DFT results

Task: estimate the GGA-PBEsol result for Zn4S3Se in P3m1.
Answer: conventional cell volume 160.0 Å³ and number of formula units Z 1